Simulation summary

r2SCAN shifted to the HSE06 gap gives RbHgF4 (rubidium mercury fluoride) in C2/c a refractive index at 589 nm for light polarized along b of 1.70, a refractive index n for 589 nm light polarised at 7° to the c axis of 1.73 and a 589 nm index of refraction with vibration direction approximately normal to (100) of 1.88.

r2SCAN gives LaTa7O19 (lanthanum tantalum oxide) in P-6c2 a shear modulus of 36.2 GPa, an E of 102 GPa, a Poisson's ratio ν of 0.42, a mass per unit volume of 8.40 g cm⁻³, a bulk modulus (K) of 201 GPa and an AU of 36.

r2SCAN predicts that the Mössbauer hyperfine parameters of 119Sn in KAg2SnF8 (potassium silver tin fluoride) in P2/m has a Sn Mössbauer isomer shift with respect to CaSnO3 or SnO2 of -0.23 mm/s, a QS(Sn) of -0.62 mm/s, an electric field gradient Vzz at Sn of 7.38 ×10²¹ V/m² and a (Vxx − Vyy)/Vzz at the Sn site of 0.25.

PBEsol predicts that orthorhombic PdSi (pressure: 3 GPa) has a Debye temperature from elastic constants of 413.9 K.

r2SCAN+rVV10 predicts that amorphous Te0.44Se0.4Sb0.16 (remark: a learned potential made the glass) has a mass density ρm of 5.409 g cm⁻³, an E of 19.322 GPa, a mean coordination of 2.360, an avg. bond length of 2.696 angstrom and a per-atom formation energy of 0.005 eV per atom.

r2SCAN gives Sc6Ru7Al16 intermetallic in Fm-3m an atomic volume of 16.1 Å3/atom.

r2SCAN predicts that C on O's site next to S on O's site in monoclinic HfO2 in P21/c (remark: C_O–S_O(+6) may not be converged; a level of C_O–S_O may be missing) has a metastable (+7/+6) level relative to the valence band maximum of -0.51 eV and a metastable (+6/+5) level relative to the valence band maximum of 2.08 eV.

r2SCAN shifted to the HSE06 gap predicts that AgAsO2 in C2 has a static index of refraction (electronic only) of 2.00, an ε∞ of 3.99, a n at 589 nm of 2.06, a static electronic birefringence of 0.110, a refractive-index anisotropy at 589 nm of 0.130 and an Abbe number of 22.

PET-MAD-S 1.6 (machine-learned potential) predicts that AlGa3Sn4Te4 (aluminum gallium tin telluride) in Pm (remark: doubtful: it includes the strain energy of another functional's geometry) has a formation energy from the elements of -0.24 eV per atom.

r2SCAN+rVV10 predicts that MoTeSe in P63mc has an average electron effective mass of 0.59 mₑ.

r2SCAN+rVV10 gives BaSrCdAs2 (barium strontium cadmium arsenide) in Cmc21 a m*h,a of 0.25 mₑ, a b-axis hole effective mass of 0.62 mₑ and an effective mass of holes in the c direction of 1.1 mₑ.

r2SCAN with spin–orbit coupling predicts that hole carriers in Rb2Mg(H2P2O7)2·2H2O in P-1 (remark: The holes are so heavy that they may hop rather than move in bands, which the calculation assumes) has a (S²σ/τ)_max at T = 300 K of 1.9 ×10¹⁰ W/(m K² s), a (S²σ/τ)_max at T = 600 K of 1.8 ×10¹⁰ W/(m K² s) and a (S²σ/τ)_max at T = 900 K of 1.8 ×10¹⁰ W/(m K² s).